{"formula": "Sr2TiNbO6", "sg": "I4/m", "xc": "PBEsol+DMFT", "electronic specific heat coefficient [mJ/(mol K²)]": 8.03}